Simulation summary

crystal & space group & theory & reflectance (450 nm) [%] & reflectance (550 nm) [%] & reflectance (633 nm) [%] & reflectance (650 nm) [%] \\
\hline
orthorhombic Pd1 Rh1 Zr2 & Amm2 & r²SCAN & 50 & 49 & 56 & 57 \\
BaNi6As2 & P4/mmm & r²SCAN & 45 & 55 & 61 & 61 \\